Calculated properties

Br₅LaSr (space group P2₁/c) was studied in r2SCAN, from the elastic constants, where its polycrystalline longitudinal sound velocity equals 3.19 km/s, its shear-wave speed in the polycrystal equals 1.67 km/s and its Debye temperature θD calculated from elastic constants equals 173 K.
TlGaSn2Se6 (space group P1) was studied in r2SCAN+rVV10, from the elastic constants, where its polycrystalline longitudinal sound velocity equals 2.52 km/s, its shear-wave speed in the polycrystal equals 1.34 km/s and its Debye temperature θD calculated from elastic constants equals 138 K.
Within r2SCAN, from the elastic constants, CaNb2O4 (space group Pbcm) is found to have a polycrystalline longitudinal sound velocity of 6.89 km/s, a shear-wave speed in the polycrystal of 3.69 km/s and a Debye temperature θD calculated from elastic constants of 506 K.
Within r2SCAN+rVV10, from the elastic constants, CsPaS₃ (space group Pm3̄m) is found to have a polycrystalline longitudinal sound velocity of 4.77 km/s, a shear-wave speed in the polycrystal of 2.65 km/s and a Debye temperature θD calculated from elastic constants of 278 K.
Cl₂HLi (space group Pmn2₁) was studied in r2SCAN, from the elastic constants, where its polycrystalline longitudinal sound velocity equals 4.02 km/s, its shear-wave speed in the polycrystal equals 2.48 km/s and its Debye temperature θD calculated from elastic constants equals 311 K.
AlCoFeTi (space group F4̄3m) was studied in PBEsol, from the elastic constants, where its polycrystalline longitudinal sound velocity equals 7.65 km/s, its shear-wave speed in the polycrystal equals 4.52 km/s and its Debye temperature θD calculated from elastic constants equals 655 K.